DFT results

| Formula | Symmetry | Theory | Cell volume per atom [Å³/atom] |
|---|---|---|---|
| Li2Ge2Te3 | No. 166 | r2SCAN+rVV10 | 24.8 |
| BiGeSbO6 | P312 | r2SCAN meta-GGA | 12.8 |